When ZrHf2Ta2Co (space group I-4m2, #119) is calculated with r²SCAN, the density of electronic states g(E) within roughly 0.4 eV on either side of the Fermi level is 0.950 states/eV per atom and the spin polarisation near the Fermi level is 5.31 %. When SrSi6N8 (space group Imm2, #44) is calculated with r²SCAN, the phononic thermal conductivity κph parallel to the crystallographic a axis at 300 K from the BTE at the r2SCAN level is 13.37 W/mK, the lattice contribution to the thermal conductivity along b at 300 K (Boltzmann transport, r2SCAN meta-GGA) is 11.54 W/mK, the lattice thermal conductivity along [001] at 300 K obtained by solving the BTE with r2SCAN force constants is 17.22 W/mK, the r2SCAN BTE mean free path Λ50 at 50% thermal conductivity accumulation at 300 K is 21.7 nm, the direction-averaged phonon thermal conductivity of the isotopically pure crystal at 300 K from the Boltzmann transport equation with r2SCAN is 14.31 W/mK and the four-phonon (4ph) share of scattering among the phonons responsible for heat transport at 300 K from the Peierls–Boltzmann equation in r2SCAN is 11.3 %. When SrAgGe2O6 (space group C2/c, #15) is calculated with r²SCAN, the B/G is 3.60, the longitudinal speed of sound is 4.80 km s⁻¹, the shear-wave speed cs is 2.16 km s⁻¹, the Debye-averaged speed of sound is 2.44 km s⁻¹, the Debye temperature (ΘD) is 293 K and the minimum lattice contribution to the thermal conductivity is 0.82 W/mK. When (CS2)(S12) (space group R-3m) is calculated with r2SCAN+rVV10, the E_above_hull is 65 meV atom⁻¹, the cohesive energy of the solid is 3.32 eV/atom and the D_calc is 2.01 g cm⁻³. When Ca2Au5Ga2 (space group P4/mmm, #123) is calculated with r²SCAN, the gallium electric field gradient (Vzz) is 0.85 ×10²¹ V/m², the electric field gradient asymmetry η at the gallium nucleus is 0.00, the magnitude of CQ(Ga) is 3.52 MHz and the highest-frequency Ga NQR line is 1.76 MHz. We ran r²SCAN on CsBrF2 (space group P63/mmc, #194) and found that its volume per atom is 31.0 Å^3/atom. We ran phonons at Γ and the response to a field (r2SCAN) on Ga4Sb2S9 (space group P-3c1, #165) and found that its zero-frequency dielectric constant ε(0) given to AMSET is 47.0 and its effective polar-optical-phonon (POP) energy is 31 meV. When spinel tricobalt tetraselenide is calculated with GGA-PBEsol, the frequency of the lowest Γ-point optical mode (negative values denote imaginary frequencies) is 94.59 cm-1. When a La substitutional on Hg in Hg2BeTe3 (space group Cmc21, #36) (at the defect's most favorable μ limit) is calculated with r2SCAN+rVV10 with HSE06 band edges (remark: further charges may be stable), the formation energy at the VBM for charge state +1 is 1.04 eV and the formation energy at the VBM for charge state -1 is 3.13 eV. We ran r²SCAN on VPd6In (space group P4/mmm, #123) and found that its magnitude of CQ(In) is 36.9 MHz and its highest-frequency In NQR line is 6.15 MHz. When electrons in RuSbP (space group Pmn21) is calculated with HSE06 with spin–orbit coupling, the Seebeck coefficient at 300 K and a carrier concentration of 1e+18 cm⁻³ is -479 μV K⁻¹, the Seebeck coefficient at 300 K and a carrier concentration of 1e+19 cm⁻³ is -288 μV K⁻¹, the Seebeck coefficient at 300 K and a carrier concentration of 1e+20 cm⁻³ is -134 μV K⁻¹ and the Seebeck coefficient at 300 K and a carrier concentration of 1e+21 cm⁻³ is -39 μV K⁻¹. When LiMnPuO6 (space group P-31c, #163) is calculated with r²SCAN, the effective density of states in the valence band at 300 K is 1.1e+21 per cm³, the energy separation to the next valence band of the same spin is 0.00 eV and the energy spacing ΔE between the α- and β-spin valence-band tops is 0.25 eV. We ran r2SCAN+rVV10 on C21H15BrOS (space group P-1, #2) and found that its oxygen electric field gradient (Vzz) is 14.6 ×10²¹ V/m², its electric field gradient asymmetry η at the oxygen nucleus is 0.38, its magnitude of CQ(O) is 9.03 MHz, its highest-frequency O NQR line is 2.64 MHz, its sulfur electric field gradient (Vzz) is -27.1 ×10²¹ V/m² and its electric field gradient asymmetry η at the sulfur nucleus is 0.64. When Sr2PdPt4Sb3 (space group P-4m2, #115) is calculated with r²SCAN, the ΔEf is -0.79 eV/atom. We ran r²SCAN on Mg2VN3 (space group Cmc21, #36) (T = 600 K) and found that its lattice contribution to the thermal conductivity along a within one grain of size 100 nm is 9.3 W/mK, its κL ∥ b (within one 100 nm grain) is 11 W/mK and its lattice contribution to the thermal conductivity along c within one grain of size 100 nm is 13 W/mK. We ran r2SCAN+rVV10 on CsCuInBr6 (space group P1, #1) and found that its energy separation to the next valence band of the same spin is 0.01 eV. When a β-copper niobate(001) slab (outermost layer O, subsurface O and O) is calculated with r²SCAN, the on-site magnetic moment μ of the outermost Cu atoms is 0.67 Bohr magnetons. We ran GGA-PBEsol on SrAg2SiS3Se (space group P1) and found that its lattice parameter along the a axis is 6.090 Å, its unit-cell parameter b is 6.111 Å, its unit-cell parameter c is 6.111 Å, its D_calc is 4.807 g cm⁻³ and its average distance from each atom to its closest neighbor is 2.361 Å. When CuPt2F12 (space group P-1) is calculated with HSE, the clamped-ion dielectric permittivity ε(∞) is 5.46, the refractive index is 2.34, the Δn is 1.325, the optical reflectivity at photon energies below Eg is 0.161 and the electronic polarisability is 25.6 Å³ per formula unit. When DyZnPO (space group R-3m) is calculated with r²SCAN (remark: 4f levels left out), the band-gap shift per unit pressure is 14.1 meV/GPa, the theoretical band-gap deformation potential dE_g/d ln V is -1.57 eV, the theoretical V(∂Eg^dir/∂V) is -1.75 eV and the inverse volume compressibility is 111 GPa. We ran r²SCAN on Ca4BiAsO (space group I4mm, #107) and found that its NLO coefficient d_powder is 4.18 pm/V, its d_max for E(2ω) ∥ E(ω) is 7.33 pm/V and its nonlinear optical Miller delta δM is 0.014 pm/V. We ran GGA-PBEsol on CuTeF6 (space group Fm-3m, #225) and found that its frequency of the lowest Γ-point optical mode (negative values denote imaginary frequencies) is 28.42 cm-1. When Na2ZnMn2O6 (space group C2/m, #12) is calculated with r2SCAN+U, the width of the fully spin-polarized energy window below the VBM is 0.19 eV and the energy of the other spin channel's band edge above the conduction band minimum is 0.93 eV. When an In2AlSb3(001) slab (space group I-4m2, #119) is calculated with r²SCAN, the surface energy σ is 0.62 J m⁻². When cesium monosilicide (CsSi) (space group I41/acd, #142) is calculated with diffusion Monte Carlo on cohesion (with LDA's fixed nodes), the DMC cohesive energy is 2.80 eV/atom. When La3SeS3 (space group R-3, #148) is calculated with r2SCAN+rVV10, the volume per atom is 27.5 Å^3/atom. We ran r2SCAN+rVV10 with HSE06 band edges on InGaO3(11-20) (P63/mmc) contacted by PdTe(10-10) (P63/mmc) (remark: this method failed a lab check: a barrier's change between two metals on one substrate) and found that its electron injection barrier is 1.31 eV and its hole injection barrier is 1.99 eV. We ran r2SCAN+rVV10 on Cs2TaCl4F2 (space group C2/m, #12) and found that its mean Bader charge on cesium atoms is 0.89 e, its mean Bader charge on tantalum atoms is 2.49 e, its mean Bader charge on chlorine atoms is -0.70 e and its mean Bader charge on fluorine atoms is -0.73 e. When a vanadium monovacancy in Ag2VO2(AsO4) (space group P-1, #2) (at the defect's most favorable μ limit) is calculated with r2SCAN with HSE06 band edges, the formation energy at the VBM for charge state -5 is 14.00 eV. When YAu6In (space group C2/m, #12) is calculated with r²SCAN (remark: metallic, and in good metals electrons carry most of the heat), the B/G is 6.39, the longitudinal speed of sound is 3.06 km s⁻¹, the shear-wave speed cs is 1.10 km s⁻¹, the Debye-averaged speed of sound is 1.25 km s⁻¹, the Debye temperature (ΘD) is 139 K and the minimum lattice contribution to the thermal conductivity is 0.41 W/mK. We ran r2SCAN shifted to the HSE06 gap on Ca2InIrO6 (space group P21/c) and found that its theoretical onset energy in excess of the band gap Eg is 0.04 eV, its optical absorption edge at 10 μm⁻¹ (direct transitions only) is 1.52 eV, its coefficient of direct absorption for 589 nm light is 11 per μm and its η_max of an ideal 0.5 μm thick solar cell (direct transitions only) is 29.9 %. When Y5Co2Ir (space group I4/mcm) is calculated with r²SCAN, the mean Bader charge on yttrium atoms is 1.37 e, the mean Bader charge on cobalt atoms is -1.84 e and the mean Bader charge on iridium atoms is -3.18 e.